First-principles data

crystal; symmetry; theory; remark; result
Ta2MnO6; P-31m; r²SCAN+U; -; "volume of the unit cell 108.9 Å³; number of atoms in the cell 9"
CoAl7; P2/m; HSE; -; volume of the unit cell (Z = 1) 119.1 Å³
Y2CuTe3Cl; P3m1; r²SCAN; -; volume of the unit cell (7 atoms) 210.7 Å³
Mg3CuTi4N8; P1; GGA-PBEsol; doubtful: it relaxed to a cell whose proportions differ from the given one's by over 8%; "volume of the unit cell 178.9 Å³; number of formula units Z 1"